Calculated properties

We ran DFT (PBE) on monoclinic K2NaSbS3 [Cc] and found that its net magnetic moment is 0.00 μB per formula unit. We ran r2SCAN+U on orthorhombic SrVF4 [Cmc2_1] and found that its total spin moment is 0.00 μB/formula unit. We ran optB86b-vdW on trigonal PtTe2 (platinum ditelluride) [P-3m1] and found that its total magnetic moment per formula unit is 0.00 μ_B. When PtNi5 [P4/mmm] is calculated with DFT (PBEsol), the total magnetic moment per formula unit is 3.46 μB. When PaTiAsH [P4/nmm] is calculated with DFT (r2SCAN) (remark: the magnetic order is undecided), the magnetic moment is 1.67 μB per formula unit. We ran r2SCAN+U on monoclinic Na2Ca3V2F12 [C2/m] and found that its total spin moment is 0.00 μB per formula unit. We ran hybrid DFT (HSE06) on 2H-CuAlO2 [P63/mmc] and found that its total magnetic moment per formula unit is 0.00 μB. We ran DFT (PBEsol) on tetragonal FeCo2Sn [P4/mmm] (remark: another spin order may be lower) and found that its magnetic moment is 5.20 μB/formula unit. When HfZn2Ga [P4/mmm] is calculated with DFT (r2SCAN), the total magnetic moment is 0.00 μB per formula unit. When orthorhombic Co2FeSn3 [Cmmm] is calculated with HSE12s (remark: not the ground state), the magnetic moment is 6.97 μB per formula unit. When Cs2SrU2S7 [I4/mmm] is calculated with r2SCAN+rVV10, the magnetic moment is 0.00 μB per formula unit. When cubic Na6OTe2 [Fm-3m] is calculated with r2SCAN+rVV10, the total spin moment is 0.00 μB per formula unit.